{"formula": "LaAuSn", "sg": "F-43m", "case": "spin polarization neglected", "xc": "DFT-PBE", "crystal density [g/cc]": 8.81, "atomisation energy per atom [eV/atom]": 4.35}
{"formula": "cesium strontium iodide (CsSrI3)", "sg": "Pm-3m", "xc": "DFT-r2SCAN", "crystal density [g/cc]": 3.76, "signed distance to the hull of all other phases (positive above) [meV atom⁻¹]": 39, "atomisation energy per atom [eV/atom]": 3.13, "expt.": "CsSrI3 (Cmcm): density = 4.25 g/cm³ (single crystal, Eu-doped)"}
{"formula": "LiPt", "sg": "P63/mmc", "xc": "DFT-r2SCAN", "crystal density [g/cc]": 12.31, "signed distance to the hull of all other phases (positive above) [meV atom⁻¹]": 6}
{"formula": "YbLuO3", "sg": "R3c", "xc": "DFT-r2SCAN", "crystal density [g/cc]": 9.62, "signed distance to the hull of all other phases (positive above) [meV atom⁻¹]": 55, "atomisation energy per atom [eV/atom]": 6.59}
{"formula": "NaAlSeS", "sg": "Pna21", "xc": "DFT-r2SCAN", "crystal density [g/cc]": 2.74, "signed distance to the hull of all other phases (positive above) [meV atom⁻¹]": 10, "atomisation energy per atom [eV/atom]": 3.85}
{"formula": "Pd8P", "sg": "Cmmm", "xc": "DFT-r2SCAN", "crystal density [g/cc]": 10.89, "signed distance to the hull of all other phases (positive above) [meV atom⁻¹]": 15, "atomisation energy per atom [eV/atom]": 4.26, "density of states at the Fermi level [per eV per atom]": 0.70}
{"formula": "YRu2", "sg": "Fd-3m", "xc": "DFT-PBE", "crystal density [g/cc]": 9.00, "atomisation energy per atom [eV/atom]": 6.17, "density of states at the Fermi level [per eV per atom]": 1.24}
{"formula": "RbAuCl2", "sg": "I4/mcm", "xc": "r2SCAN+rVV10", "crystal density [g/cc]": 5.10, "signed distance to the hull of all other phases (positive above) [meV atom⁻¹]": 37, "atomisation energy per atom [eV/atom]": 3.14}